Calculated properties

Within r²SCAN, orthorhombic Cs2PdI5Br (No. 42) is found to have a mass density of 4.86 g cm⁻³, an E$_{hull}$ (compound itself excluded from the hull) of 16 meV/atom and an atomization energy per atom of 2.42 eV/atom.

In the lab, Li2Sb (Mg2Ga type, P-62c) shows a density of 3.79 g/cm³ (directly measured density). Within r²SCAN, Li$_{2}$Sb (P$\bar{6}$2m) is found to have a mass density of 3.83 g cm⁻³, an E$_{hull}$ (compound itself excluded from the hull) of -6 meV/atom, an atomization energy per atom of 2.57 eV/atom and a density of states at the Fermi energy of 0.24 per eV per atom.

Within r²SCAN, MgPtIn$_{2}$ (Fm$\bar{3}$m) is found to have a mass density of 9.70 g cm⁻³, an atomization energy per atom of 3.29 eV/atom and a density of states at the Fermi energy of 0.53 per eV per atom.

Within r²SCAN, Th3GeC (Pm-3m) is found to have a mass density of 10.37 g cm⁻³, an atomization energy per atom of 6.19 eV/atom and a density of states at the Fermi energy of 0.806 per eV per atom.

Within r²SCAN, NaLi$_{2}$ (Fd$\bar{3}$m) is found to have a mass density of 0.75 g cm⁻³, an E$_{hull}$ (compound itself excluded from the hull) of 38 meV/atom, an atomization energy per atom of 1.37 eV/atom and a density of states at the Fermi energy of 0.44 per eV per atom.

Mg2NiH6 (I4/mmm) was studied in r²SCAN, where its mass density equals 2.91 g cm⁻³, its E$_{hull}$ (compound itself excluded from the hull) equals 69 meV/atom, its atomization energy per atom equals 2.62 eV/atom and its density of states at the Fermi energy equals 0.06 per eV per atom.

Within GGA-PBE, ScCoGa$_{5}$ (P4/mmm) is found to have a mass density of 6.58 g cm⁻³, an E$_{hull}$ (compound itself excluded from the hull) of -24 meV/atom, an atomization energy per atom of 3.62 eV/atom and a density of states at the Fermi energy of 0.32 per eV per atom.

Within r²SCAN, CsCoFeO$_{4}$ (P31c) is found to have a mass density of 4.10 g cm⁻³, an E$_{hull}$ (compound itself excluded from the hull) of 11 meV/atom and an atomization energy per atom of 4.60 eV/atom.

ZrCu$_{4}$In (F$\bar{4}$3m) was studied in r²SCAN, where its mass density equals 8.75 g cm⁻³, its atomization energy per atom equals 4.10 eV/atom and its density of states at the Fermi energy equals 0.53 per eV per atom.

Within GGA-PBEsol, SnGe (F$\bar{4}$3m) is found to have a mass density of 5.562 g cm⁻³, an average nearest-neighbor distance ⟨d$_{NN}$⟩ of 2.647 Å, an average bond length from Ge to its 4 closest atoms of 2.647 Å and an average bond length from Sn to its 4 closest atoms of 2.647 Å.

Within r²SCAN, Eu$_{3}$NbO$_{6}$ (P2$_{1}$/c) is found to have a mass density of 7.49 g cm⁻³ and an atomization energy per atom of 6.25 eV/atom.

HfTaInC (R3m) was studied in r²SCAN, where its mass density equals 12.30 g cm⁻³, its atomization energy per atom equals 6.69 eV/atom and its density of states at the Fermi energy equals 0.248 per eV per atom.

MnCuGe (P6$_{3}$mc) was studied in r²SCAN, where its mass density equals 7.20 g cm⁻³, its atomization energy per atom equals 3.75 eV/atom and its density of states at the Fermi energy equals 0.28 per eV per atom.

Li$_{2}$Se$_{2}$ (P6$_{3}$/mmc) was studied in r²SCAN, where its mass density equals 3.66 g cm⁻³ and its atomization energy per atom equals 3.06 eV/atom.

Within r²SCAN, Co$_{3}$NiSiP$_{7}$ (P1) is found to have a mass density of 5.07 g cm⁻³, an E$_{hull}$ (compound itself excluded from the hull) of 72 meV/atom and an atomization energy per atom of 4.37 eV/atom.

Within r²SCAN, double perovskite Sr$_{2}$CrOsO$_{6}$ (Fm$\bar{3}$m) is found to have a mass density of 7.18 g cm⁻³, an E$_{hull}$ (compound itself excluded from the hull) of -76 meV/atom and an atomization energy per atom of 5.65 eV/atom.

MgAgAs-type LuPtSb was studied in GGA-PBE, where its mass density equals 11.66 g cm⁻³, its atomization energy per atom equals 5.29 eV/atom and its density of states at the Fermi energy equals 0.01 per eV per atom.

Hg$_{2}$SiO$_{4}$ (Fddd) was studied in r²SCAN, where its mass density equals 8.20 g cm⁻³, its E$_{hull}$ (compound itself excluded from the hull) equals 15 meV/atom and its atomization energy per atom equals 3.93 eV/atom.

CaRh2Si2 (I4/mmm) was studied in r²SCAN, where its mass density equals 6.05 g cm⁻³, its E$_{hull}$ (compound itself excluded from the hull) equals -113 meV/atom, its atomization energy per atom equals 5.50 eV/atom and its density of states at the Fermi energy equals 0.28 per eV per atom.

Cd3SnAs2Te2 (Pmc21) was studied in GGA-PBEsol, where its mass density equals 5.79 g cm⁻³ and its density of states at the Fermi energy equals 0.01 per eV per atom.

In the lab, unstrained ZnS (sphalerite, F-43m) shows a density of 4.04 g/cm³ (CVD material). cubic ZnS (biaxial ε$_{∥}$ = +1%, (001) plane) was studied in GGA-PBEsol, where its mass density equals 4.193 g cm⁻³, its average nearest-neighbor distance ⟨d$_{NN}$⟩ equals 2.323 Å, its shortest S nearest-neighbour distance equals 2.323 Å and its maximum first-shell S–neighbour separation r$_{max}$ equals 2.323 Å.

Within r2SCAN+rVV10, RbK2OI (P4/mmm) is found to have a mass density of 3.32 g cm⁻³ and an atomization energy per atom of 2.81 eV/atom.

GeSnSSe (R3m) was studied in GGA-PBEsol, where its mass density equals 5.504 g cm⁻³, its average nearest-neighbor distance ⟨d$_{NN}$⟩ equals 2.727 Å, its cell parameter a equals 3.982 Å, its lattice parameter c equals 19.93 Å and its Ge-site bond length averaged over the 6 nearest neighbours equals 2.773 Å.

Experimentally, KLaO2 (R-3m) has a density of 4.72 g/cm³ (α-NaFeO2 type, X-ray density). Within r²SCAN, KLaO2 (R-3m) is found to have a mass density of 4.69 g cm⁻³, an E$_{hull}$ (compound itself excluded from the hull) of -112 meV/atom and an atomization energy per atom of 5.48 eV/atom.